DFT results

compound, space group, case, method, remark, result
BiCdS2Br, "C2/m, monoclinic", -, r2SCAN+SOC, -, Seebeck coefficient α at 900 K without doping -167 μV/K
ZnIn2Sn, "P4/mmm, tetragonal", -, r2SCAN meta-GGA, -, unscreened free-carrier plasma energy ħω_p 10.06 eV; lowest plasmon energy ħω_pl 11.73 eV; localised surface plasmon Q factor (−ε1/ε2) for 633 nm light 1.7; solar absorptivity of the opaque material 11 %; daylight transmission at 10 nm thickness 11 %; spectral extent of optical hyperbolicity 0.00 eV
AlSiO3, "P-31m, trigonal", p-type transport, HSE06+SOC, -, Seebeck coefficient at 600 K and a carrier concentration of 1e+18 cm⁻³ 613 μV/K; Seebeck coefficient at 600 K and a carrier concentration of 1e+19 cm⁻³ 416 μV/K; Seebeck coefficient at 600 K and a carrier concentration of 1e+20 cm⁻³ 228 μV/K; Seebeck coefficient at 600 K and a carrier concentration of 1e+21 cm⁻³ 102 μV/K
Sr3P4, "Fdd2, orthorhombic", electron carriers, r2SCAN+SOC, "The undoped crystal's own electrons and holes change the coefficient by 10 μV/K or more up to 10¹⁸ per cm³ at 900 K, and the second set's often at heavier doping and lower temperature too. Those values hang on the gap, and on giving electrons and holes the same relaxation time. r2SCAN usually makes a gap too narrow. HSE06 gives these bands a gap of 1.49 eV", (S²σ/τ)_max at T = 300 K subject to abs(S) ≥ 100 μV/K 11 ×10¹⁰ W/(m K² s)
ilmenite nickel titanium oxide, -, -, r2SCAN+U, -, single-crystal elastic constant C15 -6.5 GPa
Cu3Au4Ga, "Cmmm, orthorhombic", -, r2SCAN meta-GGA, -, real relative permittivity (n² − k²) at 633 nm -13; imaginary relative permittivity (2nk) at 633 nm 14
MgCd4S5, "R3m, rhombohedral", Al substituting for Mg (Al_Mg), HSE06 hybrid DFT, -, transition level ε(+1/0) measured from the VBM 2.35 eV; transition level ε(+1/0) measured down from the CBM 0.04 eV
Ta2Te3, "P2_1/m, monoclinic", -, rVV10, -, ΔEf -0.19 eV/atom
Sc2SnGe, "P2_1/m, monoclinic", -, r2SCAN meta-GGA, -, zz component of the Sn electric-field-gradient tensor in its principal axis system -15.5 ×10²¹ V/m²; asymmetry parameter of the electric field gradient at Sn 0.29; zz component of the Ge electric-field-gradient tensor in its principal axis system 7.71 ×10²¹ V/m²; asymmetry parameter of the electric field gradient at Ge 0.81; Ge quadrupolar coupling constant CQ (absolute value) 36.5 MHz; highest NQR transition frequency for Ge 5.75 MHz
ramsdellite titania, -, p-type transport, r2SCAN+SOC, -, maximum PF/τ at 300 K 11 ×10¹⁰ W/(m K² s); maximum PF/τ at 600 K 30 ×10¹⁰ W/(m K² s); maximum PF/τ at 900 K 46 ×10¹⁰ W/(m K² s)
TeOBr2, "Imm2, orthorhombic", -, the Bethe-Salpeter equation (on r2SCAN's bands), -, Bethe-Salpeter binding energy Eb of the first singlet exciton 0.319 eV; energy of the lowest singlet exciton relative to the lowest triplet 354.2 meV; oscillator strength of the first bright exciton along its strongest polarization direction 0.6 per nm³; total oscillator strength per unit volume of the lowest-energy bright exciton 0.18 per nm³; splitting between the lowest singlet and the first non-dark singlet 0.000 meV; splitting between the lowest singlet and the lowest bright exciton 0.000 meV
BeS0.631Se0.369, F-43m, random alloy, HSE06 hybrid DFT, -, computed band gap with SOC 3.64 eV; computed bandgap bowing coefficient b 0.60 eV; SOC-corrected bandgap bowing parameter 0.67 eV
CaIrPtSi2, "I-4m2, tetragonal", -, r2SCAN meta-GGA, -, bulk resistivity times mean free path along the axis where the product is largest 17.7 ×10⁻¹⁶ Ω m²
Ti6CoZn, "I4/mmm, tetragonal", -, r2SCAN meta-GGA, -, Ti 3d PDOS at EF (states/eV/Ti atom) 0.80; Co 3d PDOS at EF (states/eV/Co atom) 0.21; Zn 3d PDOS at EF (states/eV/Zn atom) 0.011
Ca2TeF2, I4/mmm, "La substituting for Ca, 1 in 10", rMS-RPBEl, doubtful: it includes the strain energy of another functional's geometry, substitutional energy 0.79 eV
Al2Se3S2, Cm, -, RS-DDH, -, computed minimum direct band gap 3.017 eV
K4CdAs2, R-3m, electrons, r2SCAN+SOC, "The undoped crystal's own electrons and holes change the coefficient by 10 μV/K or more up to 10¹⁸ per cm³ at 900 K, and the second set's often at heavier doping and lower temperature too. Those values hang on the gap, and on giving electrons and holes the same relaxation time. r2SCAN usually makes a gap too narrow. HSE06 gives these bands a gap of 1.28 eV", Seebeck coefficient at 600 K and a carrier concentration of 1e+18 cm⁻³ -416 μV/K; Seebeck coefficient at 600 K and a carrier concentration of 1e+19 cm⁻³ -225 μV/K; Seebeck coefficient at 600 K and a carrier concentration of 1e+20 cm⁻³ -78 μV/K
Sc5S2, C2/c, -, r2SCAN meta-GGA, -, magnetic moment per atom 0.00 μB per atom
3R-molybdenum diselenide, -, electron carriers, PBEsol on HSE06 bands+SOC, The mobility isn't shown to be converged with the carriers' mesh of wavevectors; The power factor isn't converged with the carriers' mesh of wavevectors, transport effective mass along the a axis at 300 K 0.67 m_e; conductivity effective mass m*σ along c (T = 300 K) 0.56 m_e
CaFeO3 (calcium ferrate(IV)), "P-1, triclinic", -, r2SCAN+U, -, electron band mass 3.60 m_e
BiIn2S4, "P4/nnc, tetragonal", evaluated at temperature T = 600 K, r2SCAN+rVV10, -, phonon thermal conductivity in the a direction inside one 100 nm grain 0.78 W/mK; lattice thermal conductivity along the b axis within a single 100 nm grain 0.78 W/mK; lattice contribution to the thermal conductivity along c within one grain of size 100 nm 1.3 W/mK
NaBa2O6I, "Fm-3m, cubic", -, DFT (PBEsol), -, computed energy band gap 2.48 eV
stibnite antimony(III) sulfide, "Pnma, orthorhombic", -, HSE06+SOC, -, "σa/τ (undoped, 900 K) 3.4e-05 ×10¹⁸ per Ω m s; relaxation-time-normalized electrical conductivity of the undoped crystal parallel to the b axis at 900 K 0.00038 ×10¹⁸ per Ω m s; ratio of c-axis electrical conductivity to relaxation time at 900 K without doping 8.5e-05 ×10¹⁸ per Ω m s"
W4GaC2As, "P-6m2, hexagonal", -, DFT-LDA, doubtful: it includes the strain energy of another functional's geometry, ΔEf 0.08 eV/atom
Y5Sb4Se, "I4/mmm, tetragonal", -, r2SCAN+rVV10, -, zz component of the Se electric-field-gradient tensor in its principal axis system -4.23 ×10²¹ V/m²; asymmetry parameter of the electric field gradient at Se 0.00
Ca4NiO6, "R-3c, rhombohedral", F substituting for O (F_O), r2SCAN with HSE06 band edges, further charges may be stable, zero-phonon line for electron capture in charge state +1 1.55 eV
Ca2LaRu, Pnma, -, r2SCAN meta-GGA, -, "plasma energy 1.94 eV; rms Fermi velocity ⟨v_F²⟩^(1/2) 2.70 ×10⁵ m/s; bulk resistivity × electron mean free path 38.5 ×10⁻¹⁶ Ω m²; lowest Drude plasma frequency 1.63 eV; ωp,max 2.19 eV; ρ0λ along the best axis 32.7 ×10⁻¹⁶ Ω m²"
Ni8Ge2Si, Immm, -, r2SCAN meta-GGA, -, Im ε_inter at ħω = 3 eV 9.0; Im ε_inter at ħω = 5 eV 8.2
ZnCdCu4O6, "Pmm2, orthorhombic", -, SevenNet-l3i5 (machine-learned potential), without LO-TO splitting, maximum zone-center phonon frequency (no LO-TO splitting) 522 cm-1
orthorhombic NiSi(011)/orthorhombic LaAsTe(001) interface, -, -, r2SCAN+rVV10, -, minimum interfacial distance 2.50 Å; interfacial dipole 1.01 eV
AuInSnS3, "Cmcm, orthorhombic", -, r2SCAN meta-GGA, -, E_hull 23 meV per atom; cohesive energy of the solid 3.49 eV/atom; ρ 6.29 g/cc; DFT+SOC formation energy -0.493 eV/atom
Hf2Ta2AlC3, "P6_3/mmc, hexagonal", "Zr substituting for Hf (Zr_Hf), 6.25% Zr substitution", HSE06 hybrid DFT, -, electronic density of states near the Fermi level (within about 0.4 eV) 0.209 states/eV per atom